First-principles data

| compound | symmetry | method | maximum magnitude of the atomic-sphere moment μ(Ir) [Bohr magnetons] |
|---|---|---|---|
| IrTl2K2O6 | C2/m | hybrid DFT (HSE06) | 0.57 |